Calculated properties

Task: estimate the r2SCAN meta-GGA result for tetragonal Ir9TiV2 (space group P4/mmm).
Answer: energy above hull 3 meV/atom, cohesive energy 7.14 eV/atom, states at Fermi level 0.44 per eV per atom, unenhanced Sommerfeld coefficient 12.5 mJ/(mol K²), density 18.61 g/cm³ and formation energy with spin-orbit coupling -0.626 eV/atom

Task: estimate the r2SCAN meta-GGA result for LaMgAg2 (space group Amm2).
Answer: energy above hull 124 meV/atom, cohesive energy 3.00 eV/atom, states at Fermi level 0.84 per eV per atom, unenhanced Sommerfeld coefficient 7.92 mJ/(mol K²) and density 6.34 g/cm³

Q: What does r2SCAN meta-GGA give for orthorhombic Cu3Zn5 (space group Cmmm)?
A: The energy above hull is 43 meV/atom, the cohesive energy is 2.46 eV/atom, the states at Fermi level is 0.21 per eV per atom, the unenhanced Sommerfeld coefficient is 3.84 mJ/(mol K²) and the density is 8.41 g/cm³.

Q: What does r2SCAN meta-GGA give for monoclinic In5Ir2Ti4 (space group P2/m)?
A: The energy above hull is 33 meV/atom, the cohesive energy is 4.58 eV/atom, the states at Fermi level is 0.35 per eV per atom, the unenhanced Sommerfeld coefficient is 9.0 mJ/(mol K²), the density is 9.21 g/cm³ and the formation energy with spin-orbit coupling is -0.487 eV/atom.

Q: What does r²SCAN+U give for cubic Cu3LaO12Pd4 (space group Im-3)?
A: The energy above hull is 0.0 meV/atom, the states at Fermi level is 0.24 per eV per atom, the unenhanced Sommerfeld coefficient is 11.2 mJ/(mol K²) and the density is 7.34 g/cm³.

Q: What does r2SCAN meta-GGA give for monoclinic Pd2PtSc8 (space group C2/m)?
A: The energy above hull is 27 meV/atom, the cohesive energy is 4.81 eV/atom, the states at Fermi level is 0.70 per eV per atom, the unenhanced Sommerfeld coefficient is 18.1 mJ/(mol K²), the density is 5.52 g/cm³ and the formation energy with spin-orbit coupling is -0.619 eV/atom.

Task: estimate the r2SCAN meta-GGA result for hexagonal CaGaGe5Mn6 (space group P-6m2).
Answer: energy above hull 69 meV/atom, cohesive energy 3.60 eV/atom, states at Fermi level 0.42 per eV per atom, unenhanced Sommerfeld coefficient 12.7 mJ/(mol K²) and density 6.52 g/cm³

Q: What does r2SCAN meta-GGA give for orthorhombic Fe5P3Th (space group Pnma)?
A: The energy above hull is 63 meV/atom, the cohesive energy is 4.94 eV/atom, the states at Fermi level is 0.49 per eV per atom, the unenhanced Sommerfeld coefficient is 10.35 mJ/(mol K²), the density is 8.09 g/cm³ and the formation energy with spin-orbit coupling is -0.556 eV/atom.

Q: What does r2SCAN meta-GGA give for hexagonal calcium disilicide (CaSi2) (space group P6_3mc)?
A: The energy above hull is 0.0 meV/atom, the cohesive energy is 4.23 eV/atom, the states at Fermi level is 0.12 per eV per atom, the unenhanced Sommerfeld coefficient is 0.84 mJ/(mol K²) and the density is 2.43 g/cm³.
In the lab, CaSi2 (C12, R-3m) shows a density of 2.5 g/cm³.

Q: What does r2SCAN meta-GGA give for orthorhombic B24LaSr3 (space group Cmmm)?
A: The energy above hull is 0.0 meV/atom, the cohesive energy is 6.20 eV/atom, the states at Fermi level is 0.05 per eV per atom, the unenhanced Sommerfeld coefficient is 3.4 mJ/(mol K²) and the density is 3.77 g/cm³.

Q: What does r²SCAN+rVV10 give for CsNaMnS3 (space group Cmcm)?
A: The energy above hull is 81 meV/atom, the cohesive energy is 3.52 eV/atom, the states at Fermi level is 0.23 per eV per atom, the unenhanced Sommerfeld coefficient is 3.30 mJ/(mol K²) and the density is 3.40 g/cm³.

Q: What does r2SCAN meta-GGA give for tetragonal Au4Ge3La2Mg (space group P-4m2)?
A: The energy above hull is 31 meV/atom, the cohesive energy is 4.20 eV/atom, the states at Fermi level is 0.33 per eV per atom, the unenhanced Sommerfeld coefficient is 7.8 mJ/(mol K²), the density is 10.21 g/cm³ and the formation energy with spin-orbit coupling is -0.729 eV/atom.

Q: What does r2SCAN meta-GGA give for TiSb2 (space group Pnma)?
A: The energy above hull is 66 meV/atom, the cohesive energy is 3.61 eV/atom, the states at Fermi level is 0.22 per eV per atom, the unenhanced Sommerfeld coefficient is 1.59 mJ/(mol K²), the density is 7.35 g/cm³ and the formation energy with spin-orbit coupling is -0.349 eV/atom.

Task: estimate the r2SCAN meta-GGA result for Sr2CaPt4Sn3 (space group P-4m2).
Answer: energy above hull 57 meV/atom, cohesive energy 4.70 eV/atom, states at Fermi level 0.51 per eV per atom, unenhanced Sommerfeld coefficient 12.0 mJ/(mol K²), density 9.39 g/cm³ and formation energy with spin-orbit coupling -0.847 eV/atom

Q: What does r2SCAN meta-GGA give for monoclinic CuKPaS4 (space group P2_1/m)?
A: The energy above hull is 27 meV/atom, the cohesive energy is 4.63 eV/atom, the states at Fermi level is 0.11 per eV per atom, the unenhanced Sommerfeld coefficient is 1.82 mJ/(mol K²), the density is 4.85 g/cm³ and the formation energy with spin-orbit coupling is -1.361 eV/atom.

Q: What does r²SCAN+rVV10 give for B2 neptunium monotelluride (NpTe)?
A: The energy above hull is 27 meV/atom, the cohesive energy is 4.93 eV/atom, the states at Fermi level is 0.35 per eV per atom, the unenhanced Sommerfeld coefficient is 1.64 mJ/(mol K²), the density is 10.81 g/cm³ and the formation energy with spin-orbit coupling is -1.115 eV/atom.